Simulation summary

[HSE06+D3] ZnPSeS2 (space group C2/m): calculated energy gap = 2.88 eV
[LDA] CuMgP (space group #186), (101̄0) surface plane, thickness t = 13.7 Å: calculated energy gap = 0.00 eV
[r²SCAN] Rh₂Y₃ (space group #140): calculated energy gap = 0.00 eV [measured: band gap = 0 eV (a metal, no gap)]
[HSE06] Ba₆Mn₅O₁₅ (space group #155): calculated energy gap = 2.77 eV